{"compound": "Ag2HgSiSe4", "space_group": "I-42m", "system": "(001) surface", "method": "HSE06, as a correction to r2SCAN+rVV10", "surface ionisation energy by HSE06 [eV]": 5.36, "surface electron affinity by HSE06 at the most stable face [eV]": 4.33}
{"compound": "Pb4(CO3)I6·H2O", "space_group": "P21/m", "system": "(012) surface", "method": "HSE06, with the vacuum from r2SCAN+rVV10", "surface ionisation energy by HSE06 [eV]": 5.96, "surface electron affinity by HSE06 at the most stable face [eV]": 3.11}
{"compound": "(001) TaBaCsO4 surface", "space_group": "P4/nmm", "method": "HSE06, as a correction to r2SCAN+rVV10", "surface ionisation energy by HSE06 [eV]": 4.03, "surface electron affinity by HSE06 [eV]": 0.46}